Simulation summary

Formula & Symmetry & Functional & Result \\
\hline
Ba2ZrHfO6 & P4/mmm & MACE-MPA-0 (machine-learned potential) & conventional cell volume 151.5 Å³; number of formula units Z 1; volume per atom 15.15 Å³ \\
HfTiO4 & Cm & r2SCAN & unit cell volume 317.2 Å³; number of atoms in the cell 24 \\
RbNCO & R3m & optB88-vdW & unit cell volume (hexagonal axes, 12 atoms) 273.0 Å³ \\
silver bismuth selenide (AgBiSe2) & R-3m & PET-OMat-S (machine-learned potential) & unit cell volume (hexagonal axes) 403.5 Å³; number of formula units Z 3 \\
Rb2PaBr4Cl2 & C2/m & r2SCAN+rVV10 & unit-cell volume (Z = 2) 608.2 Å³; volume per atom 33.79 Å³ \\
HgPSe2 & R-3m & PET-OMat-S (machine-learned potential) & volume of the conventional unit cell (hexagonal axes, Z = 3) 265.9 Å³; volume per atom 22.16 Å³ \\
lanthanum scandate (LaScO3) & I4/mcm & r2SCAN & conventional cell volume 263.8 Å³; number of atoms in the cell 20 \\
Sn3C2Ge & Cm & r2SCAN+SOC & unit cell volume 235.4 Å³; number of atoms in the cell 12; volume per atom 19.62 Å³ \\
Ta3Zr2C3Si2 & R3m & PET-OMAD-S (machine-learned potential) & unit cell volume (hexagonal axes) 418.3 Å³; number of atoms in the cell 30 \\
Ca3C2H2(CN2) & Cm & r2SCAN+rVV10 & unit cell volume (Z = 2) 288.6 Å³ \\
RuIrNi3Al5 & Cm & r2SCAN & volume of the unit cell 269.4 Å³; number of formula units Z 2 \\
Ni4Si3Ge & Pm & PBEsol & unit-cell volume (8 atoms) 97.17 Å³; volume per atom 12.15 Å³ \\